Simulation summary

Sb2TeO8 (P2_1/c, no. 14) by r2SCAN+rVV10 -> bulk modulus 142 GPa